DFT results

Calculations on LaCoSiN (P4/nmm) with r2SCAN yield a magnetic moment per formula unit of 0.14 μB. Calculations on Y₅Ni₁₉B₆ (P6/mmm, #191) with PBE yield a total magnetic moment per formula unit of 0.00 μB. With r2SCAN, we obtain for RuTa₄Te₄ (Ibam, #72) (remark: the magnetic order is undecided) a net magnetic moment of 0.33 μB per formula unit. With r2SCAN+rVV10, we obtain for CuHgAlTe₃ (C222, #21) a magnetic moment of 0.00 μB per formula unit. With r2SCAN+rVV10, we obtain for ScPt₂In₂ (Pmmn, #59) a net moment of 0.00 μB/formula unit. With r2SCAN+rVV10, we obtain for BaSr₂Cl₆ (Immm, #71) a total magnetic moment of 0.00 μB/formula unit. Calculations on Ba₂MnZrSe₅ (Cmc2₁, #36) with r2SCAN+rVV10 yield a total spin moment per formula unit of 0.00 μB. Calculations on Hf₂TiVO₈ (C2/m, #12) with PBEsol (remark: another spin order may be lower) yield a total spin moment of 1.00 μB per formula unit. Calculations on Mg₂Si₂AsP₃ (C2, #5) with HSE06 yield a net magnetic moment per f.u. of 0.00 μ_B. Calculations on CsAgTeBr (P4/nmm, #129) with r2SCAN+rVV10 yield a magnetic moment of 0.00 μB per formula unit. With r2SCAN, we obtain for NaLi₄F₅ (Cmc2₁, #36) a total magnetization of 0.00 μB per formula unit. Calculations on Ni₇Pd₂ (P-62m, #189) with r2SCAN (remark: another spin order may be lower) yield a magnetic moment of 6.00 μB/formula unit. With r2SCAN+rVV10, we obtain for Mg₂TaN₃ (Cmc2₁, #36) a magnetic moment of 0.00 μB/formula unit. With r2SCAN, we obtain for AgCrSeTe (R3m, #160) (remark: another spin order may be lower) a total spin moment per formula unit of 3.00 μB. With r2SCAN+rVV10, we obtain for La2FeGaC (P4/mmm) (remark: another spin order may be lower) a net magnetic moment of 1.19 μB/formula unit. With r2SCAN, we obtain for V₄Cr₂Co₃O₁₈ (P-1, #2) (remark: another spin order may be lower) a net magnetic moment of 5.00 μB/formula unit. With PBEsol, we obtain for MnCoPd₂Ni₈ (P-1, #2) (remark: another spin order may be lower) a total spin moment per formula unit of 10.70 μB. Calculations on KGdHfO₄ (P-42₁m, #113) with r2SCAN (remark: the magnetic order is undecided) yield a net moment per formula unit of 0.00 μB. With r2SCAN, we obtain for CeGd₂NpO₆ (Pm, #6) a magnetic moment per formula unit of 9.0 μB. With r2SCAN, we obtain for Ta₄Fe₃ (P6/mmm, #191) a total magnetic moment of 4.82 μB/formula unit. With r2SCAN, we obtain for Ca3LaNiTi2N6 (I4mm) (remark: the magnetic order is undecided) a net magnetic moment of 1.01 μB per formula unit. Calculations on Na₄RuIrO₆ (C2, #5) with r2SCAN+rVV10 (remark: another spin order may be lower) yield a magnetic moment of 3.0 μB per formula unit. With r2SCAN+rVV10, we obtain for LiIn₃ (Pm-3m, #221) a magnetic moment of 0.00 μB/formula unit. Calculations on KAlTiGeO₆ (C2, #5) with r2SCAN yield a net magnetic moment of 0.00 μB/formula unit.